Simulation summary

Q: What does HSE06 give for cubic Pt3Ta (space group Fm-3m) (remark: without LO-TO splitting)?
A: The highest-frequency Γ mode without LO–TO splitting is 160 1/cm.

Task: estimate the r2SCAN+SOC result for Cr2CoRu (space group Pmmm).
Answer: spin-only saturation magnetization μ₀M_s 0.69 T

Task: estimate the r2SCAN+rVV10 with HSE06 band edges result for a H interstitial defect (H_i) in rhombohedral K8At5Br3 (space group R-3m) (in the growth environment that most promotes this defect).
Answer: formation energy (EF = Eg/2) 2.71 eV

Task: estimate the r2SCAN result for tetragonal Ir3CoLa2P4 (space group P-4m2).
Answer: incompressibility 166 GPa

Q: What does BLYP give for a Sn-on-Al substitution (Sn_Al) in orthorhombic AlTa5Si2 (space group Fmmm) (on 1 of 4 sublattice sites)?
A: The electronic DOS in a window of about ±0.4 eV centered on the Fermi energy is 0.312 states/eV per atom.

Q: What does r2SCAN give for a self-trapped hole in orthorhombic BaP10 (space group Cmc21) (remark: no self-trapped carrier was found)?
A: The self-trapping energy is 0.00 eV.

Q: What does HSE06 give for an Al-on-Zn substitution (Al_Zn) in rhombohedral ordered ZnTe0.25Se0.75 (space group R3m) (Wyck. 3a, frac. coords. 0 0 0)?
A: The transition level ε(+1/0) measured from the VBM is 1.50 eV and the transition level ε(+1/0) measured down from the CBM is 0.02 eV.

Task: estimate the r2SCAN result for ZrCoPtZn (space group F-43m).
Answer: imaginary part of the interband dielectric function at 0.5 eV 66, imaginary part of the interband dielectric function at 0.75 eV 28, imaginary part of the interband dielectric function at 1 eV 18, imaginary part of the interband dielectric function at 1.25 eV 17, imaginary part of the interband dielectric function at 1.5 eV 18 and imaginary part of the interband dielectric function at 2 eV 19

Task: estimate the PET-OMat-S+D3(BJ) (machine-learned potential) result for monoclinic ordered In0.5Al0.25Ga0.25S0.25Se0.75 (space group Cm).
Answer: incompressibility 30 GPa

Task: estimate the r2SCAN result for SrZnO2 (space group Pna21) (remark: signs depend on the cell's orientation).
Answer: r33 (ionic) -2.06 pm/V, r13 (ionic) 0.81 pm/V, r51 (ionic) 0.47 pm/V, r23 (ionic) 0.41 pm/V and r42 (ionic) 0.38 pm/V

Q: What does r2SCAN give for monoclinic AlIn4N3As2 (space group Cm) (constrained to the In4AlN3P2 lattice)?
A: The mean nearest-neighbour distance is 2.145 Å and the mean As-site bond distance (CN = 4) is 2.530 Å.

Task: estimate the r2SCAN result for pyrite-type SnN2.
Answer: modulus of rigidity 158 GPa and Young's modulus 379 GPa